DFT results

Crystal	Symmetry	Case	Theory	Remark	Result	observed
NbFe4Ni	No. 216	-	r2SCAN	-	CIELAB lightness 82; CIELAB a* (+ red, − green) 1; CIELAB yellow-blue coordinate b* 6; CIE 1976 a,b chroma 6	-
AuS	C2/m	at 600 K	r2SCAN+rVV10	-	phonon thermal conductivity 5.8 W/m·K; lattice thermal conductivity without isotope scattering 5.8 W/m·K; polycrystalline lattice thermal conductivity (100 nm grain size) 4.5 W/m·K; lattice component of thermal diffusivity 3.1 mm²/s; isochoric volumetric heat capacity 1.87 MJ/(m³ K); specific-heat-weighted anharmonic phonon linewidth in percent of frequency 1.6	-
wurtzite lithium iodide	-	-	r2SCAN and r2SCAN+rVV10	signs depend on the cell's orientation	ionic contribution to the electro-optic coefficient r33 1.23 pm/V; ionic contribution to the electro-optic coefficient r13 -0.48 pm/V; ionic contribution to the electro-optic coefficient r51 -0.40 pm/V	-
MgZn3SeSTe2	No. 6	-	HLE17	-	average electron effective mass 0.19 m0	-
half-Heusler LuPtSb	-	-	r2SCAN	-	bulk modulus 115 GPa	-
CoIr3	No. 25	-	HSE06	-	theoretical electronic band gap 0.00 eV	-
K2Se2O7	No. 15	(110) slab	r2SCAN+rVV10	-	surface formation energy 0.34 J/m2	-
RhAsS	No. 31	-	r2SCAN	-	energy above the ground-state hull 33 meV per atom; crystal binding energy relative to isolated atoms 4.47 eV per atom; ρ 6.90 g cm⁻³	RhAsS (pyrite-type derivative): density 7.22 g/cm³ (298 K, X-ray density)